Formula; Space group; System; Method; Remark; Result
Co3Ni2Pt2; C2/m; -; DFT (r2SCAN); -; "formation energy relative to the convex hull 36 meV per atom; atomisation energy per atom 5.06 eV/atom; DOS(EF) 0.84 per eV per atom; bare electronic specific heat coefficient γ 13.93 mJ/(mol K²); crystal density 13.33 g/cm^3; ΔHf (incl. SOC) -0.079 eV/atom"
BaAu2Ga2Sn; P-3m1, #164; -; DFT (r2SCAN); -; "formation energy relative to the convex hull 120 meV per atom; atomisation energy per atom 3.41 eV/atom; DOS(EF) 0.39 per eV per atom; bare electronic specific heat coefficient γ 5.52 mJ/(mol K²); crystal density 9.13 g/cm^3; ΔHf (incl. SOC) -0.448 eV/atom"
CoBiS2; C2/m, #12; -; PBEsol+DMFT; -; Sommerfeld parameter γ 1.904 mJ/(mol K²)
Ba12Ga6Al; C2/m; -; DFT (r2SCAN); -; "formation energy relative to the convex hull 69 meV per atom; atomisation energy per atom 2.65 eV/atom; DOS(EF) 0.66 per eV per atom; bare electronic specific heat coefficient γ 29.6 mJ/(mol K²); crystal density 4.23 g/cm^3"
CeZnGe; P6_3/mmc, #194; -; DFT (r2SCAN); -; "formation energy relative to the convex hull 0.0 meV per atom; atomisation energy per atom 3.85 eV/atom; DOS(EF) 0.28 per eV per atom; bare electronic specific heat coefficient γ 1.95 mJ/(mol K²); crystal density 6.91 g/cm^3"
amorphous silicon yttrium boron oxide (Si0.56Y0.31B0.13O1.78); -; -; r2SCAN+rVV10; a learned potential made the glass; "S_vib(300 K) 1.91 k_B per atom; zero point energy EZP 95.0 meV per atom"
LiSr3OsO6; R-3c, #167; -; DFT (r2SCAN); -; "Cv(50 K) 41 J/(mol K); Cv(100 K) 110 J/(mol K); Cv(200 K) 190 J/(mol K); Cv(298 K) 227 J/(mol K); Cv(600 K) 260 J/(mol K); Cv(1000 K) 270 J/(mol K)"
Li3Ag2F4; P3m1, #156; -; r2SCAN, quasi-harmonic to first order, at constant pressure, with the electrons' part, if any; -; r2SCAN-calculated heat capacity Cp at room temperature 193.5 J/(mol K)
Sc5TiCu4; P4/mmm, #123; -; DFT (r2SCAN); -; "formation energy relative to the convex hull 37 meV per atom; atomisation energy per atom 4.23 eV/atom; DOS(EF) 0.73 per eV per atom; bare electronic specific heat coefficient γ 17.3 mJ/(mol K²); crystal density 4.91 g/cm^3"
CuCl3; C2/m, #12; -; PBEsol+DMFT; -; Sommerfeld parameter γ 14.188 mJ/(mol K²)
Au3Cd; Pm-3m, #221; -; r2SCAN, harmonic, at constant volume; -; harmonic heat capacity at 298 K by r2SCAN 98.4 J/(mol K)
Ti10VBi5; I422, #97; -; DFT (r2SCAN); -; "formation energy relative to the convex hull 49 meV per atom; atomisation energy per atom 4.12 eV/atom; DOS(EF) 0.73 per eV per atom; bare electronic specific heat coefficient γ 27.7 mJ/(mol K²); crystal density 8.41 g/cm^3; ΔHf (incl. SOC) -0.151 eV/atom"
BaCu3O4; Cmmm, #65; -; PBEsol+DMFT; -; Sommerfeld parameter γ 24.384 mJ/(mol K²)
Rb2S2; Immm, #71; -; r2SCAN+rVV10; -; "Cv(50 K) 50.0 J/(mol K); Cv(100 K) 76.8 J/(mol K); Cv(200 K) 90.4 J/(mol K); Cv(298 K) 94.8 J/(mol K); Cv(600 K) 98.4 J/(mol K); Cv(1000 K) 99.2 J/(mol K)"
amorphous La60Hf40 oxide; -; -; r2SCAN+rVV10; a learned potential made the glass; "S_vib(300 K) 2.92 k_B per atom; zero point energy EZP 55.9 meV per atom"
Ti2NiGa; P4/mmm, #123; in the Sc2NiGa lattice; PBEsol+DMFT; -; Sommerfeld parameter γ 25.676 mJ/(mol K²)
Ba4MnTa3O12; Im-3m, #229; -; r2SCAN+U; -; "formation energy relative to the convex hull 42 meV per atom; DOS(EF) 0.17 per eV per atom; bare electronic specific heat coefficient γ 8.0 mJ/(mol K²); crystal density 7.97 g/cm^3; ΔHf (incl. SOC) -3.223 eV/atom"
ScZr4Te8; R-3m; -; r2SCAN+rVV10; -; "formation energy relative to the convex hull 23 meV per atom; atomisation energy per atom 4.83 eV/atom; DOS(EF) 0.47 per eV per atom; bare electronic specific heat coefficient γ 14.3 mJ/(mol K²); crystal density 6.25 g/cm^3; ΔHf (incl. SOC) -1.117 eV/atom"
sulvanite-type Cu3VTe4; P-43m; -; r2SCAN+rVV10; -; "Cv(50 K) 72.8 J/(mol K); Cv(100 K) 136.0 J/(mol K); Cv(200 K) 178.4 J/(mol K); Cv(298 K) 189.6 J/(mol K); Cv(600 K) 196.8 J/(mol K); Cv(1000 K) 198.4 J/(mol K)"
TaMoC2; P-6m2, #187; 2/2 SL; PBEsol+DMFT; -; Sommerfeld parameter γ 3.452 mJ/(mol K²)
PtSn2Nb2S10; P-3m1, #164; pressurized to 4 GPa; PBEsol+DMFT; -; Sommerfeld parameter γ 14.25 mJ/(mol K²)
Ba3Ag2Sn2; C2/m, #12; -; DFT (r2SCAN); -; "formation energy relative to the convex hull 52 meV per atom; atomisation energy per atom 3.18 eV/atom; DOS(EF) 0.57 per eV per atom; bare electronic specific heat coefficient γ 9.52 mJ/(mol K²); crystal density 5.75 g/cm^3; ΔHf (incl. SOC) -0.558 eV/atom"
Ce2Fe17N3; R-3m, #166; -; DFT (r2SCAN); -; "formation energy relative to the convex hull 105 meV per atom; atomisation energy per atom 4.87 eV/atom; DOS(EF) 0.48 per eV per atom; bare electronic specific heat coefficient γ 24.9 mJ/(mol K²); crystal density 7.56 g/cm^3"
Hf3Mn2Au; P4/mmm, #123; -; DFT (r2SCAN); -; "formation energy relative to the convex hull 130 meV per atom; atomisation energy per atom 5.02 eV/atom; DOS(EF) 1.03 per eV per atom; bare electronic specific heat coefficient γ 14.52 mJ/(mol K²); crystal density 12.81 g/cm^3; ΔHf (incl. SOC) -0.215 eV/atom"